Computed values

elpasolite Cs2NaScF6 (Fm-3m); r2SCAN (remark: The zero-point shift is larger than 1.5 eV, far beyond any that we have tested, so it's doubtful); orientationally averaged static dielectric constant ε(0) 7.0; mean energy ⟨ħω⟩ of the polar phonon modes 41 meV; mean energy of the phonon modes ⟨Eph⟩ 26 meV
Ga2TeS2 (I4_1md, no. 109); r2SCAN; orientationally averaged static dielectric constant ε(0) 8.5; mean energy ⟨ħω⟩ of the polar phonon modes 32 meV; mean energy of the phonon modes ⟨Eph⟩ 25 meV